According to HSE, AsCsNa2 [Fm-3m] has a unit cell volume of 461.0 Å³ and a number of formula units Z of 4. According to r²SCAN, Ga5RhU [P4/mmm] has a unit cell volume of 126.6 Å³, a number of atoms in the cell of 7 and a volume per atom of 18.08 Å³. According to r²SCAN, Br3CsHg [Pm-3m] has a unit cell volume of 176.6 Å³ and a number of atoms in the cell of 5. At the PET-MAD-S 1.6 (machine-learned potential) level, AuBaGe2 [Cmcm] shows a unit cell volume (16 atoms) of 393.5 Å³. At the r²SCAN level, Co2Cu4Ni5 [Cm] shows a unit cell volume (22 atoms) of 241.0 Å³. According to r2SCAN+D3(BJ), Hg2SeS [P1] has a unit cell volume (12 atoms) of 304.0 Å³. According to MACE-MPA-0 (machine-learned potential), BIMg2N2 [C2/c] has a unit cell volume of 413.7 Å³ and a number of atoms in the cell of 24. According to r²SCAN, BiSbOS2 [Cmc21] has a unit cell volume of 446.4 Å³ and a number of atoms in the cell of 20.